DFT results

Within r²SCAN, KNbS2 in P63/mmc is found to have a S_vib(50 K) of 6.0 J/(mol K), a S_vib(100 K) of 27.2 J/(mol K), a S_vib(200 K) of 70.8 J/(mol K), a S_vib(298 K) of 104.4 J/(mol K), a S_vib(600 K) of 170.0 J/(mol K) and a S_vib(1000 K) of 220.0 J/(mol K). Within PET-OMAD-S (machine-learned potential), NaLiSe in P4/nmm, no. 129 is found to have a wavenumber of the lowest-lying optical phonon at the Brillouin zone centre (negative if imaginary) of 99.55 1/cm, a linear CTE α_avg (300 K) of 29.13 ppm/K, an α⊥c(300 K) of 24.60 ppm/K, a linear thermal expansion coefficient parallel to the c axis at 300 K of 38.19 ppm/K, a thermodynamic Grüneisen parameter γth at 300 K of 1.427 and a heat capacity at constant pressure (300 K) of 70.83 J/(mol K). Within r²SCAN, MnFeB2 in Amm2, no. 38 is found to have a distance to the convex hull of 0.0 meV/atom, an atomization energy per atom of 5.46 eV atom⁻¹, a DOS(EF) of 0.35 per eV per atom, an unenhanced Sommerfeld coefficient γ of 3.36 mJ/(mol K²) and a density of 6.62 g/cm3. Within r²SCAN, Pd6S in P-31c, no. 163 is found to have a distance to the convex hull of 4 meV/atom, an atomization energy per atom of 4.09 eV atom⁻¹, a DOS(EF) of 0.57 per eV per atom, an unenhanced Sommerfeld coefficient γ of 9.45 mJ/(mol K²) and a density of 10.38 g/cm3. AsB3O6 in C2, no. 5 was studied in GGA-PBEsol, where its wavenumber of the lowest-lying optical phonon at the Brillouin zone centre (negative if imaginary) equals 126.3 1/cm, its average high-frequency dielectric constant equals 3.224, its linear CTE α_avg (300 K) equals 7.423 ppm/K, its thermodynamic Grüneisen parameter γth at 300 K equals 0.379, its heat capacity at constant pressure (300 K) equals 140.8 J/(mol K) and its absolute entropy at 298.15 K equals 135.9 J/(mol K). Within PBEsol+DMFT, Ti3Mn2Fe in P4/mmm, no. 123 is found to have an electronic specific heat coefficient Cel/T of 14.388 mJ/(mol K²). Ba2AgIn in P4/mmm, no. 123 was studied in r²SCAN, where its distance to the convex hull equals 52 meV/atom, its atomization energy per atom equals 2.71 eV atom⁻¹, its DOS(EF) equals 0.74 per eV per atom, its unenhanced Sommerfeld coefficient γ equals 6.96 mJ/(mol K²) and its density equals 5.68 g/cm3. Pd12Cu6Se in R-3, no. 148 was studied in r²SCAN, where its distance to the convex hull equals 60 meV/atom, its atomization energy per atom equals 4.02 eV atom⁻¹, its DOS(EF) equals 0.83 per eV per atom, its unenhanced Sommerfeld coefficient γ equals 37.4 mJ/(mol K²) and its density equals 10.79 g/cm3. Ta4WMoRu2 in Amm2, no. 38 was studied in PBEsol+DMFT, where its electronic specific heat coefficient Cel/T equals 6.408 mJ/(mol K²). La8Bi5Sb in I-4, no. 82 was studied in r2SCAN+rVV10, where its distance to the convex hull equals 17 meV/atom, its atomization energy per atom equals 4.69 eV atom⁻¹, its DOS(EF) equals 0.82 per eV per atom, its unenhanced Sommerfeld coefficient γ equals 27.2 mJ/(mol K²), its density equals 7.96 g/cm3 and its ΔHf (incl. SOC) equals -1.147 eV atom⁻¹. SrYAgTe3 in Pnma, no. 62 was studied in r2SCAN+rVV10, where its S_vib(50 K) equals 49.2 J/(mol K), its S_vib(100 K) equals 121.2 J/(mol K), its S_vib(200 K) equals 214.2 J/(mol K), its S_vib(298 K) equals 272.4 J/(mol K), its S_vib(600 K) equals 375.6 J/(mol K) and its S_vib(1000 K) equals 451.8 J/(mol K). HfN in P6_3/mmc, no. 194 was studied in GGA-PBEsol, where its wavenumber of the lowest-lying optical phonon at the Brillouin zone centre (negative if imaginary) equals 133.0 1/cm, its linear CTE α_avg (300 K) equals 5.748 ppm/K, its α⊥c(300 K) equals 5.349 ppm/K, its linear thermal expansion coefficient parallel to the c axis at 300 K equals 6.548 ppm/K, its thermodynamic Grüneisen parameter γth at 300 K equals 1.738 and its heat capacity at constant pressure (300 K) equals 39.14 J/(mol K). As measured, HfN (Fm-3m) has a linear thermal expansion coefficient of 6.9 10⁻⁶/K (293 to 1373 K, porosity 3.1%), a linear thermal expansion coefficient of 7 10⁻⁶/K and a heat capacity of 39.4 J/(mol K) (298.15 K). As measured, HfN (cubic B1, Fm-3m) has a linear thermal expansion coefficient of 6.9 10⁻⁶/K (273 to 1273 K). Within r2SCAN+rVV10, C2H2N8O3Pb in C2/c, no. 15 is found to have a S_vib(50 K) of 30 J/(mol K), a S_vib(100 K) of 82 J/(mol K), a S_vib(200 K) of 168 J/(mol K), a S_vib(298 K) of 240 J/(mol K), a S_vib(600 K) of 416 J/(mol K) and a S_vib(1000 K) of 581 J/(mol K). MnFe3Al2 in Cmmm, no. 65 was studied in r²SCAN, where its distance to the convex hull equals 66 meV/atom, its atomization energy per atom equals 4.23 eV atom⁻¹, its DOS(EF) equals 0.47 per eV per atom, its unenhanced Sommerfeld coefficient γ equals 6.66 mJ/(mol K²) and its density equals 6.04 g/cm3. Within r2SCAN, harmonic, at constant volume, BaS7 in C2 (element: Ba) is found to have a Cv (r2SCAN, harmonic, T = 298 K) of 178.4 J/(mol K). Within PBEsol+DMFT, Mn2CrSi in I4/mmm, no. 139 is found to have an electronic specific heat coefficient Cel/T of 48.88 mJ/(mol K²).